First-principles data

r2SCAN+U predicts that MgMn2(PO4)2 (P-1) has a mean Bader effective charge Q_B of Mg of 1.78 e, a mean Bader effective charge Q_B of Mn of 1.60 e, a mean Bader effective charge Q_B of P of 3.87 e and a mean Bader effective charge Q_B of O of -1.59 e.

r2SCAN+rVV10 predicts that GaAlP2S8 (P222) has a mean Bader effective charge Q_B of Ga of 1.35 e, a mean Bader effective charge Q_B of Al of 2.36 e, a mean Bader effective charge Q_B of P of 1.47 e and a mean Bader effective charge Q_B of S of -0.83 e.

r2SCAN meta-GGA predicts that Li10N3Br (P-6m2) has a mean Bader effective charge Q_B of Li of 0.86 e, a mean Bader effective charge Q_B of N of -2.51 e and a mean Bader effective charge Q_B of Br of -1.02 e.

r2SCAN+rVV10 gives C6H14Cl3N2NaO8 (P-1) a mean Bader effective charge Q_B of Na of 0.90 e, a mean Bader effective charge Q_B of C of 0.67 e, a mean Bader effective charge Q_B of O of -1.27 e, a mean Bader effective charge Q_B of N of -1.31 e, a mean Bader effective charge Q_B of H of 0.61 e and a mean Bader effective charge Q_B of Cl of -0.21 e.

r2SCAN meta-GGA predicts that Cs3K2TlF6 (C2/m) has a mean Bader effective charge Q_B of Cs of 0.88 e, a mean Bader effective charge Q_B of K of 0.88 e, a mean Bader effective charge Q_B of Tl of 0.82 e and a mean Bader effective charge Q_B of F of -0.87 e.

r2SCAN+U predicts that Li6CoFe(CO3)2(PO4)2 (Pm) has a mean Bader effective charge Q_B of Li of 0.91 e, a mean Bader effective charge Q_B of Co of 1.45 e, a mean Bader effective charge Q_B of Fe of 1.51 e, a mean Bader effective charge Q_B of C of 2.35 e, a mean Bader effective charge Q_B of P of 3.87 e and a mean Bader effective charge Q_B of O of -1.49 e.

r2SCAN meta-GGA gives Ga3AlO6 (R-3) a mean Bader effective charge Q_B of Ga of 2.01 e, a mean Bader effective charge Q_B of Al of 2.59 e and a mean Bader effective charge Q_B of O of -1.43 e.

r2SCAN meta-GGA predicts that double perovskite Sr2YbSbO6 has a mean Bader effective charge Q_B of Sr of 1.62 e, a mean Bader effective charge Q_B of Yb of 2.14 e, a mean Bader effective charge Q_B of Sb of 3.05 e and a mean Bader effective charge Q_B of O of -1.41 e.

r2SCAN meta-GGA gives Li4MgPt2Al (P-4m2) a mean Bader effective charge Q_B of Li of 0.84 e, a mean Bader effective charge Q_B of Mg of 1.42 e, a mean Bader effective charge Q_B of Pt of -3.16 e and a mean Bader effective charge Q_B of Al of 1.53 e.

r2SCAN meta-GGA gives Na2In3Ge (Cm) a mean Bader effective charge Q_B of Na of 0.82 e, a mean Bader effective charge Q_B of In of -0.24 e and a mean Bader effective charge Q_B of Ge of -0.91 e.

r2SCAN meta-GGA gives LaCoSn3 (Cmmm) a mean Bader effective charge Q_B of La of 1.45 e, a mean Bader effective charge Q_B of Co of -0.53 e and a mean Bader effective charge Q_B of Sn of -0.31 e.

r2SCAN+rVV10 gives La6PdSe5 (C2/m) a mean Bader effective charge Q_B of La of 1.55 e, a mean Bader effective charge Q_B of Pd of -1.82 e and a mean Bader effective charge Q_B of Se of -1.49 e.

r2SCAN meta-GGA predicts that Ca4Si3O9(OH)2 (Ama2) has a mean Bader effective charge Q_B of Ca of 1.63 e, a mean Bader effective charge Q_B of H of 0.59 e, a mean Bader effective charge Q_B of Si of 3.31 e and a mean Bader effective charge Q_B of O of -1.60 e.

r2SCAN+rVV10 predicts that RaSiAs2 (I-42d) has a mean Bader effective charge Q_B of Ra of 1.39 e, a mean Bader effective charge Q_B of Si of 1.08 e and a mean Bader effective charge Q_B of As of -1.24 e.

r2SCAN+rVV10 gives Na3CuSnSe4 (P21/c) a mean Bader effective charge Q_B of Na of 0.86 e, a mean Bader effective charge Q_B of Cu of 0.36 e, a mean Bader effective charge Q_B of Sn of 1.25 e and a mean Bader effective charge Q_B of Se of -1.05 e.

r2SCAN meta-GGA predicts that K(HF)2(AsF6) (C2/m) has a mean Bader effective charge Q_B of K of 0.93 e, a mean Bader effective charge Q_B of As of 3.26 e, a mean Bader effective charge Q_B of H of 0.75 e and a mean Bader effective charge Q_B of F of -0.71 e.

r2SCAN+U gives Ca4ZnFe3Si8O24 (P2) a mean Bader effective charge Q_B of Ca of 1.64 e, a mean Bader effective charge Q_B of Zn of 1.43 e, a mean Bader effective charge Q_B of Fe of 1.52 e, a mean Bader effective charge Q_B of Si of 3.32 e and a mean Bader effective charge Q_B of O of -1.63 e.

r2SCAN meta-GGA gives Fe5Pt4 (I4/mmm) a mean Bader effective charge Q_B of Fe of 0.61 e and a mean Bader effective charge Q_B of Pt of -0.76 e.

r2SCAN meta-GGA gives MnPd4Te (C2/m) a mean Bader effective charge Q_B of Mn of 0.95 e, a mean Bader effective charge Q_B of Pd of -0.29 e and a mean Bader effective charge Q_B of Te of 0.21 e.

r2SCAN+rVV10 predicts that CsNaPdBi2 (Cmcm) has a mean Bader effective charge Q_B of Cs of 0.67 e, a mean Bader effective charge Q_B of Na of 0.82 e, a mean Bader effective charge Q_B of Pd of -0.57 e and a mean Bader effective charge Q_B of Bi of -0.46 e.

r2SCAN+rVV10 predicts that C14H30O22S2Zn (P-1) has a mean Bader effective charge Q_B of Zn of 1.44 e, a mean Bader effective charge Q_B of H of 0.53 e, a mean Bader effective charge Q_B of C of 0.29 e, a mean Bader effective charge Q_B of O of -1.29 e and a mean Bader effective charge Q_B of S of 3.38 e.

r2SCAN+rVV10 gives C10H14DyN3O10 (P-1) a mean Bader effective charge Q_B of N of 0.13 e, a mean Bader effective charge Q_B of H of 0.16 e, a mean Bader effective charge Q_B of Dy of 2.28 e, a mean Bader effective charge Q_B of C of 0.34 e and a mean Bader effective charge Q_B of O of -0.83 e.

r2SCAN meta-GGA gives Ti4VRh3 (I4/mmm) a mean Bader effective charge Q_B of Ti of 1.28 e, a mean Bader effective charge Q_B of V of -0.08 e and a mean Bader effective charge Q_B of Rh of -1.67 e.

r2SCAN meta-GGA gives La5In3O (I4/mcm) a mean Bader effective charge Q_B of La of 1.34 e, a mean Bader effective charge Q_B of In of -1.76 e and a mean Bader effective charge Q_B of O of -1.41 e.

r2SCAN meta-GGA predicts that PdCu5Al2 (Pbam) has a mean Bader effective charge Q_B of Pd of -1.31 e, a mean Bader effective charge Q_B of Cu of -0.40 e and a mean Bader effective charge Q_B of Al of 1.65 e.

r2SCAN+rVV10 gives Sc5ZrSb6 (C2/m) a mean Bader effective charge Q_B of Sc of 1.57 e, a mean Bader effective charge Q_B of Zr of 1.59 e and a mean Bader effective charge Q_B of Sb of -1.57 e.

r2SCAN meta-GGA gives RaGdSi4N7 (P63mc) a mean Bader effective charge Q_B of Ra of 1.51 e, a mean Bader effective charge Q_B of Gd of 2.08 e, a mean Bader effective charge Q_B of Si of 3.12 e and a mean Bader effective charge Q_B of N of -2.29 e.

r2SCAN meta-GGA gives Ca12Ag6Al (Im-3) a mean Bader effective charge Q_B of Ca of 1.20 e, a mean Bader effective charge Q_B of Ag of -1.82 e and a mean Bader effective charge Q_B of Al of -3.24 e.

r2SCAN+U predicts that Mn5O8 (C2/m) has a mean Bader effective charge Q_B of Mn of 1.84 e and a mean Bader effective charge Q_B of O of -1.15 e.

r2SCAN meta-GGA predicts that Hf2Rh3Sn (P-3m1) has a mean Bader effective charge Q_B of Hf of 1.73 e, a mean Bader effective charge Q_B of Rh of -1.20 e and a mean Bader effective charge Q_B of Sn of 0.13 e.

r2SCAN+rVV10 gives Rb3NdBi2S6 (C2/m) a mean Bader effective charge Q_B of Rb of 0.80 e, a mean Bader effective charge Q_B of Nd of 1.96 e, a mean Bader effective charge Q_B of Bi of 1.38 e and a mean Bader effective charge Q_B of S of -1.19 e.

r2SCAN+rVV10 gives MgPSe2S (C2/m) a mean Bader effective charge Q_B of Mg of 1.68 e, a mean Bader effective charge Q_B of P of 0.70 e, a mean Bader effective charge Q_B of Se of -0.69 e and a mean Bader effective charge Q_B of S of -1.00 e.